Calculated properties

Rb2TeCl4Br2 (I4/mmm, No. 139) was studied in r2SCAN meta-GGA, where its cell volume equals 577.6 Å³ and its number of atoms in the cell equals 18. Within HSE06 hybrid DFT, Mg4PdAl (I422, No. 97) is found to have a unit cell volume of 236.7 Å³ and a number of atoms in the cell of 12. Within MACE-MPA-0 (machine-learned potential), Hf2Au2InGa (P-4m2, No. 115) is found to have a unit cell volume of 130.2 Å³ and a number of formula units Z of 1. MgCu6Ga6 (Immm) was studied in r2SCAN meta-GGA, where its volume of the unit cell (26 atoms) equals 365.6 Å³ and its volume per atom equals 14.06 Å³. ScBi2SeS3Cl (Cm, No. 8) was studied in r2SCAN meta-GGA, where its unit cell volume (16 atoms) equals 399.9 Å³. InGa2Al3N6 (P31m, No. 157) was studied in r2SCAN+D3(BJ), where its conventional cell volume equals 136.9 Å³ and its number of formula units Z equals 1. Mg3Hf2ZrNi3 (Amm2) was studied in r2SCAN meta-GGA, where its unit cell volume equals 304.9 Å³ and its number of formula units Z equals 2. CoNiAs (Amm2) was studied in r2SCAN meta-GGA, where its volume of the unit cell equals 219.6 Å³ and its number of atoms in the cell equals 18. Li5Fe5Ti2O12 (P1) was studied in r2SCAN meta-GGA, where its conventional cell volume (24 atoms) equals 217.0 Å³. Mg2VTaN4 (P2/m, No. 10) was studied in SevenNet-0 (machine-learned potential), where its unit cell volume equals 81.88 Å³ and its number of formula units Z equals 1. Within DFT (PBEsol), TaVN2 (P-6m2, No. 187) is found to have a unit cell volume of 37.82 Å³ and a number of formula units Z of 1. ScPd2Sb (P6_3/mmc, No. 194) was studied in HSE06 hybrid DFT, where its conventional cell volume (Z = 2) equals 148.2 Å³. MgZnHf2O6 (R3) was studied in MACE-MPA-0+D3(BJ) (machine-learned potential), where its unit cell volume (hexagonal axes) equals 346.4 Å³ and its number of formula units Z equals 3. Within r2SCAN meta-GGA, Ni2Pd3Pt2 (C2/m, No. 12) is found to have a unit cell volume (Z = 2) of 196.8 Å³ and a volume per atom of 14.06 Å³. Within r2SCAN meta-GGA, LaMgSi (I4/mmm, No. 139) is found to have a unit cell volume of 298.8 Å³, a number of atoms in the cell of 12 and a volume per atom of 24.90 Å³. LiCo2Si (Fm-3m, No. 225) was studied in HISS, where its cell volume (16 atoms) equals 152.8 Å³ and its volume per atom equals 9.553 Å³. TaWNbRu (F-43m, No. 216) was studied in AM05, where its volume of the conventional unit cell equals 253.2 Å³, its number of formula units Z equals 4 and its volume per atom equals 15.83 Å³. rock-salt ScS (Fm-3m, No. 225) was studied in r2SCAN+rVV10, where its volume of the unit cell equals 140.0 Å³, its number of formula units Z equals 4 and its volume per atom equals 17.50 Å³. Ga2AlSbAs2 (C222, No. 21) was studied in PET-MAD-S 1.6 (machine-learned potential), where its unit cell volume equals 487.0 Å³ and its number of atoms in the cell equals 24. Within r2SCAN meta-GGA, SrCu4Sb2 (P4_2/mnm, No. 136) is found to have a unit cell volume (Z = 2) of 267.3 Å³. Within r2SCAN+U+rVV10, NaTlFe2I8 (C2/m, No. 12) is found to have a unit-cell volume (Z = 2) of 1000 Å³ and a volume per atom of 41.67 Å³. BaCaSc4O8 (F-43m, No. 216) was studied in SevenNet-0 (machine-learned potential), where its cell volume (56 atoms) equals 819.6 Å³ and its volume per atom equals 14.64 Å³. HoCoC (P4_2/mmc, No. 131) was studied in r2SCAN meta-GGA, where its cell volume (6 atoms) equals 89.64 Å³. Within DFT (PBE), BaIr2Ga2 (I4/mmm, No. 139) is found to have a unit cell volume (10 atoms) of 209.1 Å³.